DFT results

Compound  Symmetry  Method  Remark  Result
monoclinic Sn4AgAu2Cu  P2/m, monoclinic  PBE  -  cell volume V 181.1 Å³; number of atoms in the cell 8
Mn2MgB2  Cmmm  PBE  -  cell volume V 100.1 Å³; number of atoms in the cell 10
monoclinic VBaCsS4  P2_1/m, monoclinic  PBE  -  cell volume 457.1 Å³; number of formula units Z 2
PdCl2  Imma  r²SCAN+rVV10  -  volume of the unit cell 541.0 Å³; number of atoms in the cell 24
tetragonal CdCuGe2As4  I-4, tetragonal  PET-MAD-S 1.6 (machine-learned potential)  -  cell volume (16 atoms) 370.9 Å³; volume per atom 23.18 Å³
orthorhombic Ni2CoFe  Pmm2, orthorhombic  PET-OMat-S (machine-learned potential)  -  volume of the unit cell (4 atoms) 44.11 Å³
chalcopyrite AgFeSe2  I-42d  MACE-MPA-0 (machine-learned potential)  -  cell volume (Z = 4) 384.6 Å³; volume per atom 24.04 Å³
triclinic K3MnGa2O10H4  P1, triclinic  r2SCAN  -  cell volume V (20 atoms) 280.0 Å³
SbTaO4  I41/a  MACE-MPA-0+D3(BJ) (machine-learned potential)  -  conventional cell volume (24 atoms) 305.6 Å³
GeH  P-3m1  rev-vdW-DF2  doubtful: two programs disagree under rev-vdW-DF2  cell volume V (4 atoms) 70.87 Å³
beta-GaSe  -  r²SCAN+D3(BJ)  -  volume of the unit cell (Z = 4) 196.0 Å³
AuCu2Zn  Pmmm  PBEsol  -  unit cell volume 53.26 Å³; number of formula units Z 1; volume per atom 13.32 Å³
monoclinic AgV6O15  Cm, monoclinic  PBE+U  -  unit cell volume 555.7 Å³; number of atoms in the cell 44
SrCuSi  P63/mmc  r2SCAN  -  volume of the unit cell (6 atoms) 135.8 Å³; volume per atom 22.64 Å³
monoclinic Hg3Cd3Mg4S2Se8  Pm, monoclinic  r2SCAN  -  cell volume V 545.4 Å³; number of formula units Z 1
monoclinic Pb2SnSTe2  C2/m, monoclinic  PBEsol  -  unit cell volume 719.5 Å³; number of atoms in the cell 24
trigonal Sc2S3  P-3m1, trigonal  HSE06+D3(BJ)  -  volume of the conventional unit cell (5 atoms) 102.1 Å³
rhombohedral TiBaO3  R3m, rhombohedral  rigid-ion Morse (force field)  doubtful  unit-cell volume (hexagonal axes, Z = 3) 192.4 Å³
monoclinic ZnMgSiO4  Cm, monoclinic  MACE-MPA-0+D3(BJ) (machine-learned potential)  -  cell volume V (Z = 2) 144.8 Å³; volume per atom 10.34 Å³
perovskite-type Rh3CeB  -  r²SCAN+rVV10  -  cell volume V 73.75 Å³; number of atoms in the cell 5; volume per atom 14.75 Å³
hexagonal ZrHfCSe  P6_3mc, hexagonal  PET-MAD-S 1.6 (machine-learned potential)  -  cell volume (Z = 2) 129.0 Å³; volume per atom 16.13 Å³
monoclinic Y4O6F2  C2/m, monoclinic  r2SCAN  -  volume of the unit cell 311.3 Å³; number of formula units Z 2
InAgCs2Cl6 double perovskite  -  PBE  -  conventional cell volume (40 atoms) 1209 Å³; volume per atom 30.23 Å³
tetragonal MnCoRb2O4  I-4, tetragonal  r²SCAN+U  -  unit cell volume (Z = 2) 255.7 Å³; volume per atom 15.98 Å³